{"formula": "monoclinic GeSiO4", "sg": "Cc", "xc": "GGA-PBE", "unit-cell volume [Å³]": 387.7, "number of formula units Z": 4, "volume per atom [Å³]": 16.15}
{"formula": "cubic YLaInSn", "sg": "F-43m", "xc": "BEEF-vdW", "unit-cell volume [Å³]": 468.3, "number of formula units Z": 4}
{"formula": "cubic HfAu2Al", "sg": "Fm-3m", "xc": "r²SCAN", "unit-cell volume (Z = 4) [Å³]": 284.0, "volume per atom [Å³]": 17.75}
{"formula": "Ti5MoSn2", "sg": "I4/mmm", "xc": "r²SCAN", "unit-cell volume (16 atoms) [Å³]": 281.6}
{"formula": "monoclinic WIr3Co2", "sg": "C2/m", "xc": "GGA-PBEsol", "unit-cell volume [Å³]": 158.4, "number of atoms in the cell": 12}
{"formula": "t-hafnium oxide", "xc": "MACE-MPA-0 (machine-learned potential)", "unit-cell volume (6 atoms) [Å³]": 67.51, "volume per atom [Å³]": 11.25}
{"formula": "triclinic Y2Cr3O12 (yttrium chromate(VI))", "sg": "P-1", "xc": "r²SCAN", "unit-cell volume (34 atoms) [Å³]": 437.2}
{"formula": "tetragonal Sr2HfNbO6", "sg": "P4/mmm", "xc": "GGA-PBEsol", "unit-cell volume [Å³]": 133.6, "number of atoms in the cell": 10, "volume per atom [Å³]": 13.36}
{"formula": "orthorhombic KIn2F7", "sg": "Cmmm", "xc": "PET-MAD-S 1.6 (machine-learned potential)", "unit-cell volume [Å³]": 299.2, "number of formula units Z": 2}
{"formula": "trigonal Mo3S3Se2Te", "sg": "P3m1", "xc": "rev-vdW-DF2", "unit-cell volume (9 atoms) [Å³]": 178.3, "volume per atom [Å³]": 19.81}
{"formula": "triclinic Cs7Li2Si2O8", "sg": "P-1", "xc": "GGA-PBE", "unit-cell volume [Å³]": 699.2, "number of formula units Z": 1}
{"formula": "tetragonal HfTi2O6", "sg": "I41/amd", "xc": "r2SCAN+rVV10", "unit-cell volume [Å³]": 438.8, "number of atoms in the cell": 36}
{"formula": "monoclinic Hf2Br3Cl3", "sg": "Cm", "xc": "PBE+D3(BJ)", "unit-cell volume [Å³]": 419.6, "number of formula units Z": 2}
{"formula": "monoclinic Ge17Se2", "sg": "P21/m", "xc": "r2SCAN+rVV10", "unit-cell volume [Å³]": 877.4, "number of atoms in the cell": 38, "volume per atom [Å³]": 23.09}
{"formula": "tetragonal TiVC", "sg": "I-42d", "xc": "r²SCAN", "unit-cell volume [Å³]": 288.0, "number of atoms in the cell": 24, "volume per atom [Å³]": 12.00}
{"formula": "orthorhombic Mn2SeTe", "sg": "C222", "xc": "MACE-MPA-0+D3(BJ) (machine-learned potential)", "remark": "doubtful", "unit-cell volume [Å³]": 224.8, "number of formula units Z": 2}
{"formula": "orthorhombic Na2UO4 (sodium monouranate)", "sg": "Pbam", "xc": "r2SCANh", "unit-cell volume [Å³]": 192.1, "number of formula units Z": 2, "volume per atom [Å³]": 13.72}
{"formula": "ZnPt2In", "sg": "Pmm2", "xc": "AM05", "unit-cell volume [Å³]": 63.32, "number of atoms in the cell": 4}
{"formula": "CaAuCuGe2", "sg": "I-4m2", "xc": "MS-PBEl", "unit-cell volume [Å³]": 189.2, "number of atoms in the cell": 10, "volume per atom [Å³]": 18.92}
{"formula": "orthorhombic TiTa", "sg": "Cmmm", "xc": "r²SCAN", "unit-cell volume (20 atoms) [Å³]": 352.2}
{"formula": "hcp Cu", "sg": "P63/mmc", "xc": "PBE+D3(BJ)", "unit-cell volume [Å³]": 22.68, "number of atoms in the cell": 2}
{"formula": "B2 ScRu", "sg": "Pm-3m", "xc": "GGA-PBEsol", "unit-cell volume [Å³]": 31.73, "number of atoms in the cell": 2}
{"formula": "tetragonal AgBiCr4O14", "sg": "I4", "xc": "r²SCAN", "unit-cell volume (40 atoms) [Å³]": 587.2}
{"formula": "rhombohedral MgAl2Te4", "sg": "R-3m", "xc": "rev-vdW-DF2", "unit-cell volume (hexagonal axes) [Å³]": 655.4, "number of formula units Z": 3}
{"formula": "trigonal Rh2Pd", "sg": "P-3m1", "xc": "GGA-PBEsol", "unit-cell volume [Å³]": 41.50, "number of atoms in the cell": 3}
{"formula": "tetragonal Ca2LaLu", "sg": "P4mm", "xc": "GGA-PBEsol", "unit-cell volume (4 atoms) [Å³]": 141.5, "volume per atom [Å³]": 35.38}
{"formula": "hexagonal-diamond Ge", "sg": "P63/mmc", "xc": "optB88-vdW", "unit-cell volume (4 atoms) [Å³]": 97.30}
{"formula": "hexagonal TlVCl3", "sg": "P63/mmc", "xc": "HSE", "unit-cell volume [Å³]": 263.4, "number of formula units Z": 2}
{"formula": "Zr3Ta5V16", "sg": "P-43m", "xc": "r²SCAN", "unit-cell volume (24 atoms) [Å³]": 371.3, "volume per atom [Å³]": 15.47}
{"formula": "tetragonal NaCuO", "sg": "I4/mmm", "xc": "r2SCAN+rVV10", "unit-cell volume (24 atoms) [Å³]": 351.4, "volume per atom [Å³]": 14.64}
{"formula": "orthorhombic ZrTiW12", "sg": "Cmmm", "xc": "r²SCAN", "unit-cell volume (28 atoms) [Å³]": 456.7}
{"formula": "orthorhombic Mg2LaHg2", "sg": "Fmmm", "xc": "GGA-PBEsol", "unit-cell volume (20 atoms) [Å³]": 493.8}